First-principles data

Within MACE-MPA-0 (machine-learned potential), the (111) surface of Sc6Sn2O (space group Fm-3m) (5.1 Å film) is found to have a surface energy of 1.04 J/m².

the KMoSbO₅ (110) surface (space group P2₁/c, monoclinic) was studied in r2SCAN+rVV10, where its surface energy equals 0.51 J/m².

The (11-20) surface of Cd4Se3Te (space group R3m) (6.6 Å film) was studied in HSE06 hybrid DFT, where its surface energy equals 0.30 J/m².

The (100) surface of TiCo2NiSi2 (space group Pmn21) (5.4 Å film) was studied in DFT (PBEsol), where its surface energy equals 2.55 J/m².

Within r2SCAN meta-GGA, the Sr₂Mg₃ZnP₄ (011̄2) surface (space group P3m1, trigonal) is found to have a surface energy of 0.58 J/m².

Within r2SCAN meta-GGA, the TiRu₄Al₃ (100) surface (space group I4/mmm, tetragonal) (outermost layer TiRu₄Al₃, subsurface TiRu₄Al₃) is found to have a surface energy of 2.53 J/m².

Within r2SCAN+SOC, the (101) surface of GdNbO4 (space group I41/a) (4.7 Å film) (remark: doubtful: it includes the strain energy of another functional's geometry) is found to have a surface energy of 1.16 J/m².

Within r2SCAN meta-GGA, the (001) surface of PdHfTi2S6 (space group Cm) (remark: may be polar) is found to have a surface energy of 0.20 J/m².

the La₂MgGeO₆ (223̄) surface (space group Cc, monoclinic) was studied in r2SCAN meta-GGA, where its surface energy equals 1.27 J/m².

The (11-20) surface of RbPbTlBr6 (space group P312) (7.5 Å film) was studied in PET-OMAD-S (machine-learned potential), where its surface energy equals 0.07 J/m².

the CsKZn₂As₂ (112̄0) surface (space group P3̄m1, trigonal) (6.3-Å-thick slab) was studied in HSE12 (remark: doubtful: it includes the strain energy of another functional's geometry), where its surface energy equals 0.42 J/m².

The (151) surface of Au2Zn3 (space group Fdd2) was studied in r2SCAN+rVV10, where its surface energy equals 1.06 J/m².

the calcium monoaluminate (102) surface (space group P2₁/m, monoclinic) was studied in r2SCAN meta-GGA, where its surface energy equals 1.31 J/m².

Within HSE06 hybrid DFT, the Mg₂Ga₂Al₃ (001) surface (space group C2/m, monoclinic) (13.3-Å-thick slab) (remark: doubtful: it includes the strain energy of another functional's geometry) is found to have a surface energy of 0.77 J/m².

the Zr₆MnTe₂ (213̄0) surface (space group P6̄2m, hexagonal) was studied in r2SCAN meta-GGA, where its surface energy equals 1.26 J/m².

Within r2SCAN meta-GGA, the (0001) surface of Ti3ZnB4 (space group P-6m2) is found to have a surface energy of 1.85 J/m².

The (100) surface of LiCa2InGe2 (space group Pnma) (ending in Li (out of LiCa) over Ca (out of LiCa) and CaIn) was studied in r2SCAN meta-GGA, where its surface energy equals 0.92 J/m².

the TlBSe₃ (010) surface (space group Cc, monoclinic) was studied in r2SCAN meta-GGA, where its surface energy equals 0.09 J/m².

the Ti₆Ru₆OsAl (145̄0) surface (space group R3̄, rhombohedral) was studied in r2SCAN meta-GGA, where its surface energy equals 2.86 J/m².

Within DFT (PBEsol), the LaRhGe₃ (112) surface (space group I4mm, tetragonal) is found to have a surface energy of 1.14 J/m².

The (100) surface of Ni4InSn6 (space group I-42m) (10.1 Å film) was studied in BEEF-vdW (remark: doubtful: it includes the strain energy of another functional's geometry), where its surface energy equals 0.69 J/m².

Within r2SCAN+SOC, the LaIr₂B₂C (100) surface (space group I4/mmm, tetragonal) (9.6-Å-thick slab) is found to have a surface energy of 2.11 J/m².

Within rev-vdW-DF2, the Zr₄PtGa (100) surface (space group I422, tetragonal) (13.3-Å-thick slab) (remark: doubtful: it includes the strain energy of another functional's geometry) is found to have a surface energy of 2.07 J/m².

The (001) surface of AgHg2GaS4 (space group I-42m) was studied in r2SCAN+rVV10, where its surface energy equals 0.31 J/m².